When orthorhombic ordered Sb2Se0.5S2.5 (space group Pmn21, no. 31) is calculated with r²SCAN+rVV10, the magnetic moment is 0.00 μB/atom.
We ran MS-B86bl on trigonal HgZn2SSe2 (space group P3m1, no. 156) (remark: doubtful: the gap is so narrow that the bands may be inverted) and found that its electron effective mass is 0.05 m_e.
We ran r²SCAN+rVV10 with HSE06 band edges on the rhombohedral Bi2Se3(0001)/tetragonal CaCrO4(101) heterointerface, coincidence cell 2 and found that its valence offset (film less substrate) is 1.01 eV and its conduction offset (film less substrate) is -2.33 eV.
We ran DFT-r2SCAN on orthorhombic W3N5 (space group Cmcm, no. 63) and found that its volume is 12.1 Å³/atom.
When BaSi2As2 (space group P42mc) is calculated with r²SCAN+rVV10, the electron mass (in the ab plane) is 0.38 m_e and the electron mass (along c) is 1.3 m_e.
We ran WC on orthorhombic Ag2SbGaSe4 (space group Ama2, no. 40) (remark: doubtful: it includes the strain energy of another functional's geometry) and found that its formation energy is -0.11 eV/atom.
When monoclinic Ag3Ni3TeO8 (space group C2/m, no. 12) is calculated with DFT-r2SCAN, the volume is 12.9 Å³/atom.
We ran r²SCAN+rVV10 on orthorhombic LaFeC (space group Fmmm, no. 69) and found that its electrons per atom (filled shells, C 2p) is 3.2 and its band centre from the Fermi level (filled shells, C 2p) is -4.22 eV.
We ran DFT-PBEsol on orthorhombic ScYN2 (space group Pmm2, no. 25) and found that its formation energy is -1.89 eV/atom.
When hexagonal Pd2Ge is calculated with r²SCAN+rVV10, for the best-conducting or the mean polarisation (remark: above a zero of ε1 at 1.06 eV that is too damped to count), the energy of the lowest plasmon for the best-conducting or the mean polarisation is 16.01 eV.
When the orthorhombic Ca2InN(001) surface (space group Cmcm, no. 63) (top layer Ca2InN, then Ca2InN) is calculated with DFT-r2SCAN, the work function is 3.33 eV.
When PrInO3 (space group Pnma) is calculated with DFT-r2SCAN, the bulk modulus is 162 GPa.